1. rubidium mercury cadmium telluride (RbHgCd$_2$Te$_3$) (#136): r²SCAN bulk modulus B$_0$ 27 GPa
2. Fe-Ni-Rh-Ir compound FeNiRhIr (#25): r²SCAN bulk modulus B$_0$ 244 GPa
3. zincblende boron nitride: optB86b-vdW bulk modulus B$_0$ 375 GPa; vs measured: bulk modulus = 369 GPa (cubic)
4. Ba-Ag-Al compound BaAg$_5$Al$_7$ (#44): r²SCAN bulk modulus B$_0$ 79 GPa
5. silver oxide (Ag$_3$O) (#162): r²SCAN bulk modulus B$_0$ 113 GPa
6. CuAlTe$_2$ (copper aluminium ditelluride) (#6): r2SCAN+rVV10 bulk modulus B$_0$ 24 GPa
7. Cs2CdGeO4 (I-4): GGA-PBEsol bulk modulus B$_0$ 54 GPa
8. AlPSiS (#156): DFT-LDA bulk modulus B$_0$ 35 GPa